First-principles data

## NaCo2(SO3)2(OH)·H2O (P-1, No. 2)
r2SCAN+U+rVV10 results
hole effective mass at 17° from the a* axis: 4.5 mₑ
hole mass along an axis tilted 17° from [011]: 5.1 mₑ
hole mass along an axis tilted 14° from [1−11]: 16 mₑ